1. SmMnSi [P4/nmm, No. 129]: r²SCAN Sm 5d orbital occupancy per atom 2.3, mean energy of the filled samarium 5d states measured from the Fermi level -1.98 eV, Mn 3d orbital occupancy per atom 5.5, mean energy of the filled manganese 3d states measured from the Fermi level -3.25 eV, Si 3p orbital occupancy per atom 3.3, mean energy of the filled silicon 3p states measured from the Fermi level -2.60 eV
2. ZnCrF6 [R-3, No. 148], +2.4% uniaxial strain along [0001]: GAM (remark: without LO-TO splitting) ω_max(Γ) 583 cm^-1
3. MnNi3Ga2 [P-3m1], -0.75% biaxial strain in the (0001) plane: r²SCAN cell volume per atom 11.9 Å³ per atom
4. Ag2HgGeSeS3 [Cm]: r²SCAN ω_max 384 cm^-1, highest LO phonon frequency at Γ 384 cm^-1, average phonon frequency 159 cm^-1, Debye temperature from the mean lattice vibrational frequency 305 K, largest gap in the phonon spectrum 68 cm^-1, energy of zero-point lattice vibrations 29.5 meV/atom
5. Cu3Co3Se8 [R-3m, No. 166]: r²SCAN cell volume per atom 18.0 Å³ per atom
6. Ag5AuSn2 [Pbam]: r²SCAN colour parameter L* 85, a* 6, CIELAB b* 2, C* 6
7. LuSi contact on InP(001): r²SCAN interfacial energy -0.34 J/m2
8. Be2SnGeP4 [I-4, No. 82]: r2SCAN with spin–orbit coupling relaxation-time-normalized electrical conductivity of the undoped crystal at 600 K 9.1e-05 ×10¹⁸ per Ω m s, relaxation-time-normalized electrical conductivity of the undoped crystal at 900 K 0.0075 ×10¹⁸ per Ω m s
9. chalcopyrite ZnGeP2 [I-42d], electrons: r2SCAN with spin–orbit coupling max. power factor/τ (T = 300 K) 20 ×10¹⁰ W/(m K² s), max. power factor/τ (T = 600 K) 67 ×10¹⁰ W/(m K² s), max. power factor/τ (T = 900 K) 120 ×10¹⁰ W/(m K² s)
10. Ti3Mo2Al [P4/mmm, No. 123]: r²SCAN electronic density of states near the Fermi level (within about 0.4 eV) 0.961 states/eV per atom
11. La3PtGa5O14 [P321]: r²SCAN centre wavenumber of the strongest Raman band 560 cm^-1, percent of the area under the Raman spectrum due to the strongest band 11, Raman efficiency dS/dΩ of the most intense line 58 ×10⁻⁹ per cm per sr, Raman scattering efficiency dS/dΩ summed over all modes 530 ×10⁻⁹ per cm per sr, average electronic contribution to the dielectric constant 4.10
12. Sr2MgBi2 [Cmc21], at 300 K: r2SCAN+rVV10 phonon frequency at which cumulative κ_lat reaches 50% of the total 28 cm^-1, phonon frequency at which cumulative κ_lat reaches 90% of the total 69 cm^-1
13. Be2Sn2As3P [C2, No. 5]: GW (G0W0 from r2SCAN) calculated VBM–CBM gap 1.54 eV
14. Ti2Ta3Nb2 [C2/m, No. 12]: r²SCAN electronic density of states at the Fermi level N(EF) 1.42 per eV per atom
15. Y6SbS4 [Cmcm, No. 63]: r²SCAN mean energy of the filled sulfur 3p states measured from the Fermi level -5.39 eV
16. NaCl-type barium sulfide: BEEF-vdW, with its ensemble's spread E_f -2.23 eV per atom; vs measured: formation enthalpy -440 kJ/mol, or -2.3 eV/atom (NaCl type (B1), 298 K)